When a-C42H29Si29 (2.034 g/cm3) is calculated with r²SCAN+rVV10 (remark: a learned potential made the glass), the amorphous limit of thermal conductivity (Cahill–Pohl) at room temperature is 1.5 W m-1 K-1, the κ_min (Cahill-Pohl, high-T limit) is 2.2 W m-1 K-1, the longitudinal speed of sound is 8.60 km s⁻¹ and the transverse speed of sound is 5.36 km s⁻¹.
We ran r²SCAN+U+rVV10 on NaTlFeCl5 (C2/c) and found that its formation energy from the elements is -1.31 eV per atom.
When layered perovskite lanthanum dititanate (P2_1) is calculated with DFT-r2SCAN, the DOS effective mass m_d* of the conduction band is 2.1 m₀, the effective conduction band density of states (300 K) is 7.8e+19 per cm³, the spacing of the two lowest CBs is 0.07 eV, the effective mass (holes) is 6.5 m₀, the m_dh* is 6.6 m₀ and the VB effective density of states at room temperature is 4.2e+20 per cm³.
When Mg3Au4Ga (P4/mmm) is calculated with DFT-r2SCAN, the ε_1 at 633 nm is -32 and the imaginary permittivity ε″ at 633 nm is 21.
When MgHgZn2Te4 (P3m1) (-1% biaxial strain in the (0001) plane) is calculated with DFT-PBEsol, the softest optical mode frequency at q = 0 (negative if unstable) is 22.96 cm⁻¹.
We ran r²SCAN+U on Sr3ZnNiO6 (R-3c) and found that its 1D u_rms(Sr) at 298 K is 0.073 angstrom, its 1D u_rms(Zn) at 298 K is 0.080 angstrom, its 1D u_rms(Ni) at 298 K is 0.056 angstrom and its 1D u_rms(O) at 298 K is 0.080 angstrom.
When BaGeSe2 (Pmc2_1) is calculated with r²SCAN+rVV10 shifted to the HSE06 gap, the calculated E_onset − E_g is 0.09 eV, the direct absorption onset at α = 10 μm⁻¹ is 1.85 eV, the direct absorption coefficient at 589 nm is 16 per μm and the theoretical maximum power conversion efficiency of a 0.5 μm thick solar cell from direct absorption is 30.6 %.
When La2RhCuZn4 (Amm2) is calculated with DFT-r2SCAN, the mean imaginary dielectric constant ε₂ due to interband transitions at wavelengths of 800 to 2500 nm is 34.
We ran r²SCAN+rVV10 with HSE06 band edges on P4/mmm MnIr(110) on Pm-3m CsPbBr3(100) (remark: this method failed a lab check: a barrier's change between two metals on one substrate) and found that its p-type Schottky barrier height is 0.639 eV.
We ran DFT-r2SCAN on Cs6TlGaSb4 (I222) and found that its formation energy from the elements is -0.52 eV per atom.
When CsFeAsF6 (C2) is calculated with r²SCAN+U, the Weiss temperature is -0.75 K.
When p-type carriers in InAs3O9 (Cc) is calculated with HSE06 + SOC, the thermoelectric power at 600 K and a carrier density of 1e+18 cm⁻³ is 736 μV K⁻¹, the thermoelectric power at 600 K and a carrier density of 1e+19 cm⁻³ is 538 μV K⁻¹, the thermoelectric power at 600 K and a carrier density of 1e+20 cm⁻³ is 340 μV K⁻¹ and the thermoelectric power at 600 K and a carrier density of 1e+21 cm⁻³ is 148 μV K⁻¹.